r²SCAN+rVV10 gives PbAl(OH)2F3 [P-1] an energy per unit area required to peel a layer from the bulk of 56.5 meV/Å^2, an exfoliation energy E_exf of 127 meV/atom and an exfoliation energy without layer relaxation of 69.7 meV/Å^2. r²SCAN+SOC gives VNi3Rh [Cm] a spin magnetisation of 0.33 T. HSE06 gives Y2O2Te [I4/mmm] an E_form of -3.1 eV/atom. r²SCAN+rVV10 predicts that RbNaPb2As2 [P3m1] has an average Rb vibrational frequency ωav of 75 cm^-1, an average Na vibrational frequency ωav of 133 cm^-1, an average Pb vibrational frequency ωav of 72 cm^-1 and an average As vibrational frequency ωav of 139 cm^-1. r2SCAN predicts that Ca10Pt7Ge3 [P6_3/mcm] has a ρλ along the worst axis of 125 ×10⁻¹⁶ Ω m². r²SCAN+rVV10 shifted to the HSE06 gap predicts that Ba3V2Se3S4 [P63] has a calculated excess of the optical onset over the energy gap of 0.08 eV, a threshold energy for direct absorption of 10 per micrometer of 1.75 eV and an ideal PCE at 0.5 μm absorber thickness (direct transitions only) of 25.8 %. r2SCAN predicts that Mn5Co24 [I-43m] has a net magnetization of 2.20 T and a DOS spin polarization at EF of -69 %. r2SCAN gives Ba3In2(PO4)4 [P21/c] a bulk/shear modulus ratio of 1.65, a speed of longitudinal sound waves of 4.66 km s⁻¹, a speed of sound (transverse waves) of 2.70 km s⁻¹, an average elastic wave velocity vm of 2.99 km s⁻¹, a Debye temperature of 368 K and a theoretical minimum κL of 0.95 W m⁻¹ K⁻¹.